DFT results

r²SCAN run on FeIr3 (space group Cmmm, No. 65) finished: volume = 14 Å³/atom
r2SCAN+rVV10 run on Rb2PtAs2S6 (space group P-3, No. 147) finished: volume = 25 Å³/atom
r²SCAN run on LiSn2F5 (space group Cc) finished: volume = 15 Å³/atom
SevenNet-l3i5 (machine-learned potential) run on ZrTi2V6 (space group C2/m, No. 12), at 10 GPa finished: volume = 14 Å³/atom
MACE-MPA-0+D3(BJ) (machine-learned potential) run on CsCu2BiCl6 (space group R-3, No. 148), at 0.5 GPa finished: volume = 32 Å³/atom
r²SCAN run on Cd3AlO4 (space group I-42m, No. 121) finished: volume = 15 Å³/atom
PET-OMAD-S (machine-learned potential) run on GaAl5P6 (space group Pmm2, No. 25) finished: volume = 20 Å³/atom
r²SCAN run on Co3In (space group Cmcm, No. 63) finished: volume = 15 Å³/atom